Simulation summary

When Ba5 Mg18 Si13 (space group P-62m, no. 189) is calculated with r2SCAN, the barium 5p occupation number per atom is 6.0, the E$_{F}$-referenced center of mass of the occupied Ba 5p partial DOS is -13.93 eV, the silicon 3p occupation number per atom is 4.3 and the E$_{F}$-referenced center of mass of the occupied Si 3p partial DOS is -2.53 eV.
When a (1 1 0) slab of B2 Fe5 Ga2 (space group Cmce, no. 64) (top layer half a plane of Fe, then Fe and B) is calculated with r2SCAN, the E$_{surf}$ is 1.95 J m-2.
We ran r2SCAN+rVV10 on WSi$_{2}$ (110) on Ti$_{2}$O (0001) and found that its work per unit area to separate the interface into two free surfaces is 4.88 J m-2, its d$_{min}$ (film–substrate) is 2.46 angstrom and its work function of WSi$_{2}$ minus that of Ti$_{2}$O is -0.410 eV.
We ran r2SCAN on Yb2HgO4 (space group C2/m) and found that its oxygen 2p occupation number per atom is 5.0 and its centroid of the occupied O 2p PDOS (E$_{VBM}$ = 0) is -2.35 eV.
We ran SCAN on Sc3Ru4Sn (space group Im-3m) and found that its volume is 16.1 Å3/atom.
When Co1 Ir5 V4 (space group P4/mmm, no. 123) is calculated with r2SCAN, the reflectance at a wavelength of 450 nm is 63 %, the reflectance at a wavelength of 550 nm is 61 %, the reflectance at a wavelength of 633 nm is 60 % and the reflectance at a wavelength of 650 nm is 60 %.
When Cs3Hg2Cl2F5 (space group I4/mmm) is calculated with r2SCAN+rVV10, the mean net atomic charge of Cs from Bader analysis is 0.89 e, the mean net atomic charge of Hg from Bader analysis is 1.20 e, the mean net atomic charge of Cl from Bader analysis is -0.64 e and the mean net atomic charge of F from Bader analysis is -0.76 e.
When Bi2 Se4 Zn1 (space group C2/m, no. 12) is calculated with r2SCAN+rVV10, the elastic constant C$_{46}$ is -3.9 GPa.